DFT results

intermetallic SrPd₃Ga₉ (space group C2/m) was studied in DFT-r2SCAN, where its shortest Pd–Ga bond length equals 2.63 Å, its Ga–Ga nearest-neighbor distance equals 2.64 Å and its shortest Sr–Ga bond length equals 3.19 Å. Within r²SCAN+U, double perovskite Sr₂ErMoO₆ is found to have a second-order elastic constant C44 of 68.5 GPa, a second-order elastic constant C55 of 73.1 GPa, a second-order elastic constant C66 of 94.7 GPa, a second-order elastic constant C15 of -0.6 GPa, a second-order elastic constant C25 of -0.5 GPa and a second-order elastic constant C35 of 7.5 GPa. Within r²SCAN+DMFT at 600 K, K₅Ba₃Nb₄Mo₄O₂₄ (space group C2) (double counting: following, bands: r2scan, kelvin: 600) is found to have a spectral weight on magnetic ions normalised to the total at the poorer edge of the DMFT energy gap, assigned 0 if there is no gap or a broad band sets it of 0.00 %. Within r²SCAN+rVV10 with HSE06 band edges, Al(111) on YOF(0001) (rhombohedral oxyfluoride structure) is found to have an n-type barrier height of 2.07 eV. Within DFT-HSE06, BaSrZnS3 (space group Pnma) is found to have a calculated min. direct gap of 3.15 eV and a calculated electronic band gap Eg with SOC included of 3.13 eV. ZnSe(110)/InGaO₃(112̄0) was studied in r²SCAN+rVV10 with HSE06 band edges, where its valence band offset of ZnSe with respect to InGaO₃ equals 2.05 eV and its conduction band offset of ZnSe with respect to InGaO₃ equals 1.10 eV. C₂₆H₂₂Cu₃N₈O₁₀ (space group P1̄) was studied in r²SCAN+rVV10, where its second-order elastic constant C45 equals -1.1 GPa, its second-order elastic constant C46 equals -0.4 GPa and its second-order elastic constant C56 equals -1.9 GPa. B₂S₂O₉ (space group C2) was studied in r²SCAN+rVV10 shifted to the HSE06 gap, where its optical absorption edge at 1 μm⁻¹ (direct transitions only) equals 9.67 eV, its calculated absorption onset relative to the band gap equals 0.57 eV, its optical absorption edge at 10 μm⁻¹ (direct transitions only) equals 10.23 eV, its 589 nm absorption coefficient due to k-conserving transitions equals 0.00 per μm and its ideal PCE at 0.5 μm absorber thickness (direct transitions only) equals 0.0 %.